Computed values

Ga2Au (space group Fm-3m), +3% (001) biaxial strain, out-of-plane dimension fixed / vdW-DF-C09 / electronic density of states near the Fermi level (within about 0.2 eV): 0.337 states/eV per atom / mean Fermi velocity ⟨vF⟩: 11.21 10⁵ m/s / mean in-plane stress σ∥ (positive = tensile): 4.108 GPa
Ga2Li3 (space group R-3m), under +5.4% shear between [0001] and [11-20] / WC / electronic density of states near the Fermi level (within about 0.2 eV): 0.184 states/eV per atom
Sn2Ir (space group Fm-3m) / GGA-PBEsol / electronic density of states near the Fermi level (within about 0.2 eV): 0.437 states/eV per atom / G_Hill: 37.36 GPa / isotropic Young's modulus in the Voigt–Reuss–Hill (VRH) scheme: 102.2 GPa / C11: 183.8 GPa / C12: 101.3 GPa / C44: 34.97 GPa
scandium dihydride (ScH2) (space group Fm-3m), using the TiH2 cell parameters / r²SCAN / electronic density of states near the Fermi level (within about 0.2 eV): 0.180 states/eV per atom / mean Fermi velocity ⟨vF⟩: 6.842 10⁵ m/s / ħω_p (directional average): 5.635 eV / ⟨ρλ⟩ (orientational average): 10.77 10⁻¹⁶ Ω m²
sodium iron arsenide (NaFeAs) (space group P4/nmm) / GGA-PBEsol / electronic density of states near the Fermi level (within about 0.2 eV): 0.539 states/eV per atom / G_Hill: 34.75 GPa / isotropic Young's modulus in the Voigt–Reuss–Hill (VRH) scheme: 85.21 GPa / C11: 123.2 GPa / C12: 39.86 GPa / C13: 29.94 GPa
AgLa (space group Pm-3m), using the LaZn cell parameters / GGA-PBEsol / electronic density of states near the Fermi level (within about 0.2 eV): 1.045 states/eV per atom / mean Fermi velocity ⟨vF⟩: 4.892 10⁵ m/s
marcasite FeTe2 (space group Pnnm) / LDA (remark: doubtful) / electronic density of states near the Fermi level (within about 0.2 eV): 0.129 states/eV per atom
1T-palladium ditelluride, -4.5% [11-20] uniaxial strain, lateral dimensions fixed / WC / electronic density of states near the Fermi level (within about 0.2 eV): 0.474 states/eV per atom / mean Fermi velocity ⟨vF⟩: 7.286 10⁵ m/s / strain energy: 18.41 meV/atom / uniaxial normal stress (compression negative): -5.736 GPa
Al3Ir (space group P6_3/mmc), -4.5% (0001) biaxial strain, out-of-plane dimension fixed / r²SCAN+SOC / electronic density of states near the Fermi level (within about 0.2 eV): 0.202 states/eV per atom / strain energy: 101.8 meV/atom / mean in-plane stress σ∥ (positive = tensile): -26.58 GPa
Rh2LaB2C (space group I4/mmm), using the LaNi2B2C cell parameters / GGA-PBE / electronic density of states near the Fermi level (within about 0.2 eV): 0.324 states/eV per atom
Zn2Li5 (space group R-3m) / PW91 / electronic density of states near the Fermi level (within about 0.2 eV): 0.434 states/eV per atom
3R-calcium disilicide (space group R-3m) / r²SCAN / electronic density of states near the Fermi level (within about 0.2 eV): 0.189 states/eV per atom / mean Fermi velocity ⟨vF⟩: 4.019 10⁵ m/s